Crystal	Space group	Case	Theory	Result
Hf4NbC2N3	Cm, No. 8	H dopant on a C site (site 1 of 2), 1 of 6 replaced	BEEF-vdW	density of states within about 0.4 eV of the Fermi level 0.309 states/eV per atom
In2TaAlB8	P6/mmm, No. 191	-	LDA (VWN)	density of states within about 0.4 eV of the Fermi level 0.274 states/eV per atom
Ca2MgPt4Si3	P-4m2	Pb substituting for Si (4-fold site), 1 in 12	HSE06	density of states within about 0.4 eV of the Fermi level 0.381 states/eV per atom
CaFeIrP2	I-4m2, No. 119	-	r²SCAN	density of states within about 0.4 eV of the Fermi level 0.354 states/eV per atom
La6Ir2CoAu	R3, No. 146	Pd dopant on an Au site, 1 of 4 replaced	GGA-PBEsol	density of states within about 0.4 eV of the Fermi level 0.766 states/eV per atom
UFe2P2	I4/mmm, No. 139	Co dopant on a Fe site, 1 of 10 replaced	GGA-PBEsol	density of states within about 0.4 eV of the Fermi level 1.484 states/eV per atom; spin polarisation near the Fermi level 15.29 %; net spin moment of the cell 2.124 μB; largest spin moment on one atom 0.458 μB
BaPd3Ga2	P6/mmm, No. 191	-	rev-vdW-DF2	density of states within about 0.4 eV of the Fermi level 0.332 states/eV per atom
Y4AsSe3	Cmmm, No. 65	Te dopant on a Se site (site 1 of 2), 1 of 12 replaced	GGA-PBEsol	density of states within about 0.4 eV of the Fermi level 0.405 states/eV per atom
BaMg9Al3	C2/m, No. 12	Zn dopant on a Mg site (10-fold site), 1 of 36 replaced	HSEsol	density of states within about 0.4 eV of the Fermi level 0.354 states/eV per atom
ordered PtS0.25Se0.5Te1.25	P3m1, No. 156	-	HSE06	density of states within about 0.4 eV of the Fermi level 0.270 states/eV per atom
Ru3Co4Ge2Si2	P3m1	neutral Si-on-Ru antisite (7-fold site), 33-atom cell	r²SCAN	density of states within about 0.4 eV of the Fermi level 0.748 states/eV per atom; spin polarisation near the Fermi level -29.73 %; net spin moment of the cell 11.73 μB; largest spin moment on one atom 1.643 μB
Ti8Ni3Ag	P4/mmm	-	HSE12s	density of states within about 0.4 eV of the Fermi level 0.572 states/eV per atom
Pd4Mg3Al	Im-3m, No. 229	-	GGA-PBEsol	density of states within about 0.4 eV of the Fermi level 0.368 states/eV per atom
VNb	Imma, No. 74	-	r²SCAN+D3(BJ)	density of states within about 0.4 eV of the Fermi level 1.518 states/eV per atom
Y3Sn7	Cmmm, No. 65	-	HSE12	density of states within about 0.4 eV of the Fermi level 0.321 states/eV per atom
In2PTe	P4/mmm, No. 123	-	HSE06	density of states within about 0.4 eV of the Fermi level 0.216 states/eV per atom